Computed values

With HSE06+SOC, we obtain for the ZnTe/CdSe heterojunction (substrate: CdSe(001)) a band offset CBM(CdSe) − CBM(ZnTe) of -1.34 eV, a band offset VBM(ZnTe) − VBM(CdSe) of 0.780 eV, a theoretical band gap Eg of ZnTe of 1.95 eV and a theoretical band gap Eg of CdSe of 1.39 eV. In the lab, the interface of ZnTe with CdSe shows a conduction band offset of 1.35 eV (ZnTe's edge is the higher, film) and a valence band offset of 0.64 eV (in size).